| compound | space group | theory | calculated lowest direct bandgap [eV] | bandgap calculated with spin–orbit coupling (SOC) [eV] |
|---|---|---|---|---|
| Li4BaN2 | #141 | HSE06 | 1.96 | 1.59 |